First-principles data

compound, case, theory, remark, vertical level above valence band (charge +1 to 0) [eV], vertical level below conduction band (charge +1 to 0) [eV]
a-Si₀.₄N₀.₄O₀.₂, "lead substituting for silicon, mean across sites", hybrid DFT (HSE06), this method missed its lab check in oxides; a learned potential made the glass; only 2 of 6 sites gave a value, 1.77, 3.11